PET-OMat-S (machine-learned potential) gives NbPdPt (I4mm) a unit cell volume of 98.32 Å³ and a number of formula units Z of 2.